Simulation summary

Calculations on Ni2RhCu (space group I4/mmm) with DFT-r2SCAN yield an average partial charge on nickel by Bader partitioning of 0.10 e, an average partial charge on rhodium by Bader partitioning of -0.31 e and an average partial charge on copper by Bader partitioning of 0.11 e.
Calculations on tetragonal Cu2MgMnS4 (space group I-42m) with DFT-r2SCAN yield an average partial charge on copper by Bader partitioning of 0.64 e, an average partial charge on magnesium by Bader partitioning of 1.67 e, an average partial charge on manganese by Bader partitioning of 1.24 e and an average partial charge on sulfur by Bader partitioning of -1.05 e.
Calculations on Rb3Fe2H9 (space group P63/mmc) with DFT-r2SCAN yield an average partial charge on rubidium by Bader partitioning of 0.82 e, an average partial charge on iron by Bader partitioning of 0.71 e and an average partial charge on hydrogen by Bader partitioning of -0.43 e.
Calculations on trigonal NaScSnCl6 (space group P-31c) with r2SCAN+rVV10 yield an average partial charge on sodium by Bader partitioning of 0.88 e, an average partial charge on scandium by Bader partitioning of 2.02 e, an average partial charge on tin by Bader partitioning of 1.41 e and an average partial charge on chlorine by Bader partitioning of -0.72 e.